First-principles data

With MS2, we obtain for PbFCl-type SrClF a unit cell volume (6 atoms) of 118.3 Å³ and a volume per atom of 19.71 Å³.
With r2SCAN meta-GGA, we obtain for orthorhombic Nb3HfO8 (space group Immm, no. 71) a unit cell volume of 577.6 Å³ and a number of atoms in the cell of 48.
With r2SCAN meta-GGA, we obtain for monoclinic Cu2Au4Al3 (space group C2/c, no. 15) a unit cell volume (Z = 4) of 561.6 Å³.
Calculations on tetragonal Th2NiC2 (space group I4/mmm, no. 139) with r2SCAN+rVV10 yield a unit cell volume of 173.0 Å³ and a number of atoms in the cell of 10.
Calculations on Na3Y3C2Cl4 (space group P-3m1) with r2SCAN meta-GGA yield a unit cell volume (12 atoms) of 238.6 Å³.
Calculations on orthorhombic CeFe2Al8 (space group Pbam, no. 55) with r2SCAN meta-GGA yield a unit cell volume (Z = 4) of 716.8 Å³ and a volume per atom of 16.29 Å³.
With HSE03+SOC, we obtain for orthorhombic ScTa5 (space group Cmmm, no. 65) a unit cell volume of 225.9 Å³ and a number of atoms in the cell of 12.
With PET-OMAD-S (machine-learned potential), we obtain for B2 BaTe a unit cell volume of 72.85 Å³, a number of atoms in the cell of 2 and a volume per atom of 36.42 Å³.
Calculations on corundum-type V2O3 (space group R-3c) with MACE-MPA-0 (machine-learned potential) yield a unit cell volume (hexagonal axes, 30 atoms) of 319.6 Å³.
Calculations on tetragonal Ba2PdO2Cl2 (space group I4/mmm, no. 139) with r2SCAN meta-GGA yield a unit cell volume (Z = 2) of 290.5 Å³.
Calculations on orthorhombic Li3VO4 (space group Pmn21, no. 31) with r2SCAN meta-GGA yield a unit cell volume (16 atoms) of 168.2 Å³ and a volume per atom of 10.51 Å³.
Calculations on cubic Li2AgIn (space group F-43m, no. 216) with DFT-LDA yield a unit cell volume of 260.2 Å³ and a number of formula units Z of 4.
Calculations on Nb2S3Te (space group Pmn21) with PBE+D3(BJ) yield a unit cell volume of 247.1 Å³ and a number of formula units Z of 2.
With HSE06 hybrid DFT, we obtain for PbSiGe2 (space group C2/m) a unit cell volume (16 atoms) of 415.7 Å³.
Calculations on rhombohedral Co6MnO8 (space group R-3m, no. 166) with DFT (PBE) yield a unit cell volume (hexagonal axes) of 443.3 Å³ and a number of atoms in the cell of 45.
Calculations on tetragonal VTaC2 (space group P4/mmm, no. 123) with SevenNet-l3i5 (machine-learned potential) yield a unit cell volume of 41.55 Å³ and a number of formula units Z of 1.
With r2SCAN meta-GGA, we obtain for rhombohedral V3ReOs (space group R3m, no. 160) a unit cell volume (hexagonal axes) of 203.1 Å³, a number of atoms in the cell of 15 and a volume per atom of 13.54 Å³.
Calculations on trigonal Fe9C2 (space group P321, no. 150) with r2SCAN meta-GGA yield a unit cell volume of 237.8 Å³, a number of atoms in the cell of 22 and a volume per atom of 10.81 Å³.
Calculations on triclinic Y6NiI10 (space group P-1, no. 2) with r2SCAN+rVV10 yield a unit cell volume (17 atoms) of 615.4 Å³ and a volume per atom of 36.20 Å³.
Calculations on triclinic FeCo4Ni7 (space group P-1, no. 2) with r2SCAN meta-GGA yield a unit cell volume of 128.4 Å³ and a number of atoms in the cell of 12.
Calculations on NiAs-type CrTe (space group P63/mmc, no. 194) with DFT-LDA yield a unit cell volume of 76.79 Å³ and a number of formula units Z of 2.
With DFT (PBE), we obtain for monoclinic Sr2Pt2In (space group C2/c, no. 15) a unit cell volume of 515.0 Å³ and a number of formula units Z of 4.
Calculations on rhombohedral LiAg2BiCl6 (space group R3, no. 146) with SCAN yield a unit cell volume (hexagonal axes, Z = 3) of 721.5 Å³.
With r2SCAN meta-GGA, we obtain for trigonal Ge5Sn (space group P3m1, no. 156) a unit cell volume (Z = 1) of 149.1 Å³.